Simulation summary

1. tin lead zirconium oxide SnPbZr₂O₆ (space group Pmm2): r2SCAN+rVV10 unit cell volume 143.6 Å³, number of formula units Z 1
2. PbGeAs₂ (space group R3m): r2SCAN+D3(BJ) unit cell volume (hexagonal axes, Z = 3) 362.9 Å³, volume per atom 30.24 Å³
3. Ba₂(O₂)F₂ (space group C2/m): r²SCAN unit cell volume 216.2 Å³, number of formula units Z 2, volume per atom 18.02 Å³
4. TaMo₂ intermetallic (space group Fmmm): EAM (force field) unit cell volume 195.3 Å³, number of atoms in the cell 12, volume per atom 16.27 Å³
5. rubidium tin fluoride RbSnF₃ (space group Pmn2₁): rev-vdW-DF2 unit cell volume 203.8 Å³, number of formula units Z 2
6. Sr2AuP (space group Fm-3m): r²SCAN unit cell volume 423.8 Å³, number of atoms in the cell 16
7. rubidium sodium cadmium oxide RbNaCdO₂ (space group C2/c): r²SCAN unit cell volume 359.1 Å³, number of atoms in the cell 20
8. Au2Zn (space group Fd-3m): PET-MAD-S 1.6 (machine-learned potential) unit cell volume (24 atoms) 449.7 Å³
9. potassium gold bromide KAuBr₂ (space group I4̄2m): r2SCAN+rVV10 unit cell volume (Z = 4) 497.3 Å³
10. silver zirconium indium carbide AgZr₄InC₂ (space group P6̄m2): LDA unit cell volume (Z = 1) 135.8 Å³, volume per atom 16.97 Å³
11. Zr2TiMo3N6 (space group P312): r²SCAN unit cell volume 127.9 Å³, number of atoms in the cell 12, volume per atom 10.66 Å³
12. ordered Cd₀.₂Hg₀.₈Te (space group I4̄): PET-OMAD-S (machine-learned potential) unit cell volume (20 atoms) 691.4 Å³
13. Sn₂TiS₄TeSe (space group Cm): vdW-DF-C09 unit cell volume 435.7 Å³, number of formula units Z 2
14. HfNiZn₂ intermetallic (space group F4̄3m): r²SCAN unit cell volume 230.6 Å³, number of atoms in the cell 16, volume per atom 14.41 Å³
15. Nb₁₀PdPt intermetallic (space group C2/m): HSE06 unit cell volume (24 atoms) 413.1 Å³
16. CoRh₂Ni intermetallic (space group I4̄m2): GGA-PBEsol unit cell volume 96.30 Å³, number of atoms in the cell 8
17. As2SSe2 (space group R-3m): vdW-DF-cx unit cell volume (hexagonal axes, Z = 3) 330.7 Å³
18. tetragonal germanium monophosphide (space group I4mm): r²SCAN unit cell volume 71.88 Å³, number of atoms in the cell 4
19. calcium titanium trioxide (space group R3̄): r2SCAN+rVV10 unit cell volume (hexagonal axes) 362.2 Å³, number of formula units Z 6
20. LaInSeS (space group Pm): TM unit cell volume 99.60 Å³, number of formula units Z 1, volume per atom 24.90 Å³
21. yttrium scandium aluminum nitride YSc₂AlN₄ (space group P2/m): r²SCAN unit cell volume (8 atoms) 92.91 Å³, volume per atom 11.61 Å³
22. In₂AlAs₂Sb (space group Imm2): GGA-PBEsol unit cell volume (Z = 2) 341.3 Å³
23. palladium iridium sulfide PdIr₂S₄ (space group Pnma): r²SCAN unit cell volume 484.4 Å³, number of formula units Z 4, volume per atom 17.30 Å³
24. La₂MnIr₄Ga₃ intermetallic (space group P4̄m2): r²SCAN unit cell volume (10 atoms) 189.2 Å³
25. neodymium magnesium titanate (space group P2₁/c): r2SCAN+rVV10 unit cell volume 236.4 Å³, number of atoms in the cell 20, volume per atom 11.82 Å³
26. SrCo2Ge2 (space group Fmmm): AM05 unit cell volume (20 atoms) 338.7 Å³
27. V₁₁Mo intermetallic (space group Immm): r²SCAN unit cell volume (24 atoms) 322.5 Å³, volume per atom 13.44 Å³
28. hafnium oxysulfide (space group R3m): GGA-PBE unit cell volume (hexagonal axes) 144.9 Å³, number of formula units Z 3
29. chromium iron boride CrFeB₈ (space group P2₁2₁2): r²SCAN unit cell volume 145.8 Å³, number of atoms in the cell 20, volume per atom 7.290 Å³
30. Ba₂SiSb₆ (space group P2₁/m): r²SCAN unit cell volume 623.5 Å³, number of formula units Z 2
31. GaIn₃As₂PSb (space group Pm): BEEF-vdW unit cell volume (8 atoms) 236.5 Å³, volume per atom 29.56 Å³
32. TiMoAs2 (space group Pmc21): r²SCAN unit cell volume 133.7 Å³, number of atoms in the cell 8